* hexagonal ordered W0.75Mo0.25Te2 in P-6m2, No. 187: r2SCAN+rVV10 lowest zone-center optical phonon frequency (negative if imaginary) 15.10 cm^-1